Simulation summary

According to r²SCAN+rVV10, rhombohedral F6 Ge4 O1 (space group R3, rhombohedral) has an E_f of -2.0 eV atom⁻¹.

According to r²SCAN+U, monoclinic Ba1 Co1 Cu1 F6 (space group C2, monoclinic) has an E_f of -2.8 eV atom⁻¹.